First-principles data

r²SCAN predicts that ScTiPd₆ (P4/mmm, tetragonal) (+1% (001) biaxial strain) has a lattice constant a of 3.977 Å, a lattice constant c of 7.776 Å, a density of 9.873 g/cm³, a mean distance to the nearest neighbour of 2.755 Å, a shortest distance from Ti to its first shell of neighbours of 2.735 Å and a longest distance from Ti to its first shell of neighbours of 2.812 Å.
r2SCAN+rVV10 with HSE06 band edges predicts that the Te vacancy in Hg₂CdTe₂Se (Cmc2₁, orthorhombic) (remark: further charges may be stable) has a transition level above valence band (+2/0) of 0.30 eV and a transition level below conduction band (+2/0) of 0.17 eV.
GGA-PBEsol predicts that Ir₂CuZn (P4mm, tetragonal) (-0.75% axial strain in the [100] direction) has a lowest optical phonon at the zone centre (negative if imaginary) of 108.6 cm⁻¹.
r2SCAN+rVV10 predicts that CuSbI (R-3m, rhombohedral) has a net magnetic moment of 0.00 μB per atom.